First-principles data

At the r²SCAN level, 2H-ZnS shows a total spin moment of 0.00 μB/formula unit.